Computed values

Pb2 S3 Te1 Zn2 (No. 6) was studied in DFT (r2SCAN), where its unit-cell volume equals 211.8 Å³ and its number of formula units Z equals 1.
Within DFT (PBEsol), Al3P2As (P3m1) is found to have a unit cell volume of 127.5 Å³ and a number of atoms in the cell of 6.
Al6 Cr1 Ta1 (No. 123) was studied in DFT (r2SCAN) (remark: doubtful), where its cell volume V equals 120.9 Å³ and its number of atoms in the cell equals 8.
Cu2Mg2Se2S (R-3m) was studied in HSEsol, where its volume of the conventional unit cell (hexagonal axes) equals 365.4 Å³ and its number of formula units Z equals 3.
Within DFT (r2SCAN), Al3 Hf2 Ir1 (No. 166) is found to have a unit-cell volume (hexagonal axes, 18 atoms) of 298.7 Å³.
Within revTPSS, layered perovskite SRO214 (No. 139) is found to have a volume of the unit cell of 191.0 Å³, a number of atoms in the cell of 14 and a volume per atom of 13.64 Å³.
Within DFT (LDA), ZnSn3O4 (Pmm2) is found to have a conventional cell volume (Z = 1) of 133.1 Å³.
Ba2Pb (Fm-3m) was studied in DFT (r2SCAN), where its unit cell volume (12 atoms) equals 611.2 Å³.
Within DFT (PBEsol), magnesium germanium diphosphide (No. 122) is found to have a volume of the conventional unit cell (Z = 4) of 352.3 Å³.
S2 Sn1 Te2 Zr1 (No. 164) was studied in r²SCAN+rVV10, where its unit-cell volume (Z = 1) equals 166.7 Å³.
Ca1 O3 Pd1 (No. 182) was studied in r²SCAN+D3(BJ), where its unit cell volume (10 atoms) equals 133.6 Å³.
TmHS (P-6m2) was studied in DFT (r2SCAN), where its unit cell volume (Z = 1) equals 42.90 Å³.
Within DFT (PBEsol), As1 Bi1 In3 P1 (No. 5) is found to have a volume of the conventional unit cell of 361.9 Å³ and a number of atoms in the cell of 12.
sodium hydride (No. 194) was studied in PBEsol+D3(BJ), where its cell volume V (4 atoms) equals 61.29 Å³.
Within hybrid DFT (HSE06), N2 P1 U2 (No. 164) (remark: doubtful) is found to have a unit cell volume of 82.64 Å³, a number of formula units Z of 1 and a volume per atom of 16.53 Å³.
Ir7Ga (Fm-3m) was studied in hybrid DFT (HSE06), where its volume of the unit cell equals 447.9 Å³ and its number of formula units Z equals 4.